Crystal & Symmetry & Method & Result \\
\hline
CuNb3TiGe & C2 & r²SCAN & unit-cell volume (Z = 2) 195.6 Å³ \\
Zn4Se3S & R3m & r2SCAN+rVV10 & unit cell volume (hexagonal axes, 24 atoms) 519.1 Å³; volume per atom 21.63 Å³ \\
Ca6N3IBr2 & P-3m1 & r²SCAN & cell volume V (Z = 1) 253.8 Å³ \\
OsLiCsH6 & Cm & r²SCAN & conventional cell volume 227.5 Å³; number of formula units Z 2 \\
rock-salt lead telluride & Fm-3m & r²SCAN & unit cell volume 279.2 Å³; number of formula units Z 4 \\
In2Ti6O & Fm-3m & GGA-PBEsol & unit cell volume (36 atoms) 563.2 Å³ \\
Au3Tm3Sb4 & I-43d & r²SCAN & unit cell volume 943.2 Å³; number of atoms in the cell 40 \\
C15 HfNi2 & Fd-3m & HSE & unit-cell volume 325.6 Å³; number of formula units Z 8 \\
Ba2SrY4O9 & R3 & r²SCAN & unit-cell volume (hexagonal axes) 799.7 Å³; number of formula units Z 3 \\
Ruddlesden-Popper barium orthostannate & - & rigid-ion Morse (force field) & unit cell volume 229.0 Å³; number of atoms in the cell 14 \\
RuNiMgGe & F-43m & r²SCAN & unit cell volume (Z = 4) 210.2 Å³ \\
MoTa & Cmmm & r²SCAN & unit-cell volume 66.76 Å³; number of atoms in the cell 4; volume per atom 16.69 Å³ \\